First-principles data

Q: What does DFT (LDA) give for Co4 Ru1 Si4 W1 in Cmmm?
A: The unit-cell volume (Z = 2) is 237.4 Å³.

Q: What does r2SCAN+rVV10 give for NaSnAs in R3m?
A: The unit-cell volume (hexagonal axes) is 246.9 Å³ and the number of formula units Z is 3.

Q: What does DFT-PBE give for Mn21In2P6 in Fm-3m?
A: The volume of the conventional unit cell (Z = 4) is 1418 Å³.

Task: estimate the PET-OMat-S (machine-learned potential) result for Ag1 La1 Sb1 in P63/mmc.
Answer: unit cell volume (Z = 4) 327.6 Å³

Task: estimate the DFT-PBE result for Ba1 Hf1 Mg1 O6 Zr1 in Pmmm.
Answer: conventional cell volume (10 atoms) 143.2 Å³

Q: What does DFT (r2SCAN) give for Ag2 K1 P1 S4 in I-42m?
A: The volume of the unit cell is 362.6 Å³ and the number of atoms in the cell is 16.

Q: What does DFT (r2SCAN) give for B1 Pd6 Y2 in R-3m?
A: The cell volume (hexagonal axes) is 436.9 Å³ and the number of atoms in the cell is 27.

Q: What does DFT-PBEsol give for Ag1 Sc1 Se3 Sr1 in Cmcm?
A: The cell volume V is 554.2 Å³ and the number of atoms in the cell is 24.

Task: estimate the DFT (r2SCAN) result for SrAu2Zn3 in P6/mmm.
Answer: unit cell volume (6 atoms) 116.6 Å³

Q: What does DFT-PBEsol give for rhombohedral CsGeBr3?
A: The cell volume V (hexagonal axes) is 496.0 Å³ and the number of atoms in the cell is 15.

Q: What does DFT (r2SCAN) give for Ge1 K2 O2 S1 in C2/m?
A: The volume of the unit cell (24 atoms) is 517.2 Å³.

Q: What does SevenNet-0+D3(BJ) (machine-learned potential) give for As1 Ga2 O7 P1 Sr1 in R3?
A: The volume of the conventional unit cell (hexagonal axes) is 573.3 Å³ and the number of atoms in the cell is 36.

Q: What does PET-OMat-S+D3(BJ) (machine-learned potential) give for Cu2CdGeTe4 in I-42m?
A: The unit-cell volume (Z = 2) is 450.6 Å³.

Task: estimate the DFT (r2SCAN) result for Co5 Nb2 Rh1 in I4/mmm.
Answer: conventional cell volume 195.4 Å³ and number of formula units Z 2

Q: What does r2SCAN0 give for CdSiO3 in P21/c?
A: The cell volume V (60 atoms) is 751.2 Å³ and the volume per atom is 12.52 Å³.

Q: What does Stillinger-Weber (force field) give for Cd1 Se2 Zn1 in P-4m2?
A: The volume of the unit cell is 100.4 Å³, the number of formula units Z is 1 and the volume per atom is 25.11 Å³.

Task: estimate the PET-MAD-S 1.6 (machine-learned potential) result for Bi1 O4 Ta1 in Cmmm.
Answer: cell volume (12 atoms) 169.3 Å³

Task: estimate the optB88-vdW result for GaB2As3 in P3m1.
Answer: unit cell volume (Z = 1) 104.7 Å³ and volume per atom 17.46 Å³

Task: estimate the SevenNet-0+D3(BJ) (machine-learned potential) result for ZrO2 in C2/m.
Answer: cell volume (Z = 6) 273.4 Å³

Task: estimate the r2SCAN+rVV10 result for Na3Ca3AlSb4 in P63mc.
Answer: conventional cell volume 652.7 Å³, number of atoms in the cell 22 and volume per atom 29.67 Å³

Task: estimate the DFT (r2SCAN) result for ζ-Ta4C3.
Answer: cell volume V (hexagonal axes, Z = 3) 257.9 Å³

Task: estimate the hybrid DFT (HSE06) result for Al4 Mg1 Pd5 in P4/mmm.
Answer: unit cell volume (Z = 1) 146.0 Å³

Q: What does PET-OMat-S+D3(BJ) (machine-learned potential) give for Hg1 Mg2 Se8 Zn5 in P3m1?
A: The unit cell volume is 387.9 Å³, the number of formula units Z is 1 and the volume per atom is 24.25 Å³.

Q: What does DFT-PBEsol give for As4 Nb1 O4 Ta3 in P1?
A: The volume of the conventional unit cell is 183.7 Å³ and the number of formula units Z is 1.

Task: estimate the SevenNet-0 (machine-learned potential) result for Cd2 O1 Se1 in P4/nmm.
Answer: unit cell volume (8 atoms) 153.9 Å³

Task: estimate the DFT (r2SCAN) result for Ce1 Hg1 Li1 Mg1 in F-43m.
Answer: volume of the unit cell (Z = 4) 376.3 Å³

Task: estimate the r2SCAN+U+rVV10 result for ZrSnO3 in R-3.
Answer: unit cell volume (hexagonal axes) 516.9 Å³, number of atoms in the cell 30 and volume per atom 17.23 Å³

Task: estimate the hybrid DFT (HSE06) result for Al2 As1 In2 P3 in P3m1.
Answer: volume of the conventional unit cell 188.8 Å³ and number of formula units Z 1

Q: What does r2SCANh give for Fr2 Ga2 O1 P2 in C2/m?
A: The cell volume is 363.6 Å³ and the number of formula units Z is 2.

Task: estimate the DFT-PBEsol result for Br1 Cl2 Rb1 in R-3m.
Answer: unit cell volume (hexagonal axes) 354.2 Å³, number of formula units Z 3 and volume per atom 29.52 Å³

Task: estimate the DFT (r2SCAN) result for CsMn2(PO4)2 in I-4.
Answer: cell volume 932.9 Å³ and number of atoms in the cell 52

Task: estimate the PET-MAD-S 1.6 (machine-learned potential) result for In4GaAlN6 in P3m1.
Answer: volume of the unit cell 167.5 Å³ and number of atoms in the cell 12